Computed values

At the revPBE level, TiSnMg$_{2}$O$_{6}$ [No. 25] shows a unit cell volume (Z = 1) of 143.4 Å³. According to PET-OMat-S (machine-learned potential), MgHgSeTe [No. 115] has a unit cell volume of 256.4 Å³ and a number of formula units Z of 2. At the DFT-PBEsol level, BaPtO3 [C2/m, #12] shows a unit cell volume of 301.5 Å³ and a number of atoms in the cell of 20. At the DFT (r2SCAN) level, CuHfSiAs [No. 129] shows a unit cell volume (8 atoms) of 126.9 Å³. According to r2SCAN-L, UK$_{2}$O$_{4}$ [No. 139] has a unit cell volume of 249.2 Å³, a number of atoms in the cell of 14 and a volume per atom of 17.80 Å³. According to AM05, K$_{4}$Cd$_{4}$As$_{2}$BiSb [No. 107] has a unit cell volume (Z = 2) of 719.0 Å³. At the MACE-MPA-0 (machine-learned potential) level, Mo$_{5}$WN$_{3}$ [No. 156] shows a unit cell volume (9 atoms) of 106.9 Å³. According to SevenNet-l3i5+D3(BJ) (machine-learned potential), InScN$_{2}$ [No. 74] has a unit cell volume of 384.7 Å³ and a number of formula units Z of 8. According to DFT (r2SCAN), NiYC$_{2}$ [No. 38] has a unit cell volume of 96.88 Å³ and a number of formula units Z of 2. At the r2SCAN+D3 level, LiBH$_{4}$ [No. 62] shows a unit cell volume of 195.4 Å³ and a number of atoms in the cell of 24. At the SevenNet-0 (machine-learned potential) level, tetragonal TiBaO$_{3}$ shows a unit cell volume (5 atoms) of 67.90 Å³ and a volume per atom of 13.58 Å³. According to r2SCAN+rVV10, Pd$_{2}$SbTe [No. 187] has a unit cell volume of 83.84 Å³ and a number of atoms in the cell of 4. At the DFT (r2SCAN) level, Ni$_{3}$Y$_{6}$La [No. 36] shows a unit cell volume (Z = 4) of 1028 Å³. At the DFT (r2SCAN) level, Sr7YAl16Si16O64 [P-3] shows a unit cell volume of 1413 Å³, a number of atoms in the cell of 104 and a volume per atom of 13.59 Å³. At the hybrid DFT (HSE06) level, In$_{4}$NP$_{2}$As [No. 160] shows a unit cell volume (hexagonal axes, Z = 3) of 567.2 Å³. According to PET-OMAD-S (machine-learned potential), NbZrN$_{2}$ [No. 141] has a unit cell volume (Z = 4) of 178.0 Å³ and a volume per atom of 11.12 Å³. At the hybrid DFT (HSE06) level, BeGeN$_{2}$ [No. 33] shows a unit cell volume (Z = 4) of 145.9 Å³. At the r2SCAN+rVV10 level, Ac$_{3}$LaK$_{4}$Se$_{8}$ [No. 166] shows a unit cell volume (hexagonal axes, 48 atoms) of 1605 Å³. According to DFT (r2SCAN), NbULiO$_{6}$ [No. 14] has a unit cell volume (36 atoms) of 489.2 Å³. According to PET-MAD-S 1.6 (machine-learned potential), CaInAlF6 [P312] has a unit cell volume (9 atoms) of 151.5 Å³. At the DFT (r2SCAN) level, Mn$_{8}$V$_{2}$Nb$_{3}$Sc$_{2}$ [No. 82] shows a unit cell volume of 913.8 Å³, a number of atoms in the cell of 60 and a volume per atom of 15.23 Å³. At the DFT-PBEsol level, V$_{2}$O$_{5}$ [No. 139] shows a unit cell volume (14 atoms) of 213.0 Å³ and a volume per atom of 15.21 Å³. At the DFT (LDA) level, Ga$_{5}$InN$_{5}$Sb [No. 156] shows a unit cell volume of 172.5 Å³ and a number of atoms in the cell of 12. According to MACE-MPA-0 (machine-learned potential), TiHfPb$_{2}$O$_{6}$ [No. 99] has a unit cell volume of 139.7 Å³ and a number of formula units Z of 1. At the SCAN+rVV10 level, Ru$_{2}$FeB$_{3}$ [No. 155] shows a unit cell volume (hexagonal axes, Z = 3) of 168.0 Å³. According to DFT-PBE, IrNi2Si6 [P-3m1] has a unit cell volume of 127.7 Å³ and a number of atoms in the cell of 9. At the SevenNet-l3i5 (machine-learned potential) level, HgSrS$_{2}$O$_{8}$ [No. 148] shows a unit cell volume (hexagonal axes, Z = 3) of 486.7 Å³. According to r2SCAN+U, Co$_{2}$CuLi$_{2}$O$_{6}$ [No. 12] has a unit cell volume of 197.8 Å³ and a number of formula units Z of 2. At the r2SCAN+rVV10 level, HgZnSi2As4 [I-4] shows a unit cell volume of 359.2 Å³, a number of formula units Z of 2 and a volume per atom of 22.45 Å³. According to DFT-PBEsol, Ni$_{2}$ZrLiH$_{5}$ [No. 123] has a unit cell volume (Z = 1) of 70.65 Å³ and a volume per atom of 7.850 Å³. At the r2SCAN+rVV10 level, LiKCs$_{2}$Cl$_{4}$ [No. 122] shows a unit cell volume of 1026 Å³ and a number of formula units Z of 4. At the LAK level, millerite (NiS) [R3m] shows a unit cell volume (hexagonal axes) of 275.9 Å³ and a number of formula units Z of 9.